Simulation summary

| compound | space group | experiment | theory | S_vib(50 K) [J/(mol K)] | S_vib(100 K) [J/(mol K)] | S_vib(200 K) [J/(mol K)] | S_vib(298 K) [J/(mol K)] | S_vib(600 K) [J/(mol K)] | S_vib(1000 K) [J/(mol K)] |
|---|---|---|---|---|---|---|---|---|---|
| K2(H6TeO6)(SeO4) | C2/c | - | r2SCAN | 46 | 122 | 254 | 360 | 602 | 812 |
| C4H13NO6P2Zn | P-1 | - | r2SCAN+rVV10 | 30 | 89 | 200 | 297 | 543 | 786 |
| Cu3(CO3)2(OH)2 | P21/c | standard entropy 254.4 J/(mol K) (azurite, 298 K) | r2SCAN | 20 | 64 | 159 | 237 | 422 | 584 |
| Sr2Cu2HfS5 | C2/m | - | r2SCAN | 42 | 120 | 248 | 337 | 505 | 631 |
| Ag2Zn(CO3)2 | R-3 | - | r2SCAN | 33 | 91 | 186 | 254 | 403 | 528 |
| inverse spinel CuGa2O4 | Imma | CuGa2O4 (Fd-3m): standard entropy 146.5 J/(mol K) (298 K) | r2SCAN | 4.9 | 24.5 | 76.3 | 123.2 | 227.5 | 312.9 |
| LaAl(PO4)2 | P-3 | - | r2SCAN | 14 | 48 | 122 | 190 | 348 | 486 |
| Mg2Al2Te2S3 | P-3m1 | - | r2SCAN+rVV10 | 27.9 | 86.4 | 192.6 | 270.0 | 418.5 | 531.0 |
| Pb(N3)Cl | P2_1/m | - | r2SCAN | 26.0 | 61.5 | 115.0 | 152.0 | 223.5 | 281.5 |
| Cs2NaCrF6 | R-3m | - | r2SCAN+U | 39 | 106 | 219 | 301 | 464 | 588 |
| Ba4LaMn3O12 | R-3m | - | r2SCAN+U | 56 | 164 | 358 | 510 | 824 | 1070 |
| Cu4Al | P213 | - | r2SCAN | 12.5 | 48.5 | 112.0 | 156.0 | 239.5 | 302.5 |
| La3Ni2B2N3 | I4/mmm | - | r2SCAN | 16 | 65 | 164 | 240 | 396 | 518 |
| SrCd2Sb2 | P-3m1 | - | r2SCAN+rVV10 | 44.0 | 105.0 | 183.5 | 231.5 | 318.0 | 381.5 |
| YCuSi | P6_3/mmc | - | r2SCAN | 7.2 | 28.8 | 66.9 | 93.3 | 143.4 | 181.2 |
| Cs2SeBr4 | I4/mmm | - | r2SCAN+rVV10 | 91.0 | 183.4 | 295.4 | 363.3 | 484.4 | 573.3 |
| GaAl2N3 | Cm | - | r2SCAN | 1.8 | 10.2 | 39.6 | 71.4 | 151.8 | 222.6 |
| AgSbS | Pnma | - | r2SCAN+rVV10 | 30.0 | 59.7 | 101.4 | 129.0 | 179.7 | 217.8 |
| Ag2ZnIn2S5 | Cm | - | r2SCAN | 67 | 148 | 274 | 363 | 529 | 655 |
| Sb2TeSe2 | R3m | - | r2SCAN+rVV10 | 41.0 | 101.0 | 179.0 | 227.0 | 313.0 | 376.5 |
| Ni3Sn4 | R-3m | Ni3Sn4 (δ, C2/m): standard entropy 257.9 J/(mol K) (298 K) | r2SCAN | 27.3 | 90.3 | 189.7 | 254.8 | 373.8 | 462.0 |
| SrPdIrO6 | P-31c | - | r2SCAN | 16.2 | 50.4 | 119.7 | 180.0 | 313.2 | 422.1 |
| Mg3CdTe4 | P-4m2 | - | r2SCAN+rVV10 | 61.6 | 137.6 | 248.0 | 321.6 | 457.6 | 558.4 |
| CdInAsS | R3m | - | r2SCAN+rVV10 | 26.8 | 61.6 | 115.2 | 151.2 | 218.8 | 269.2 |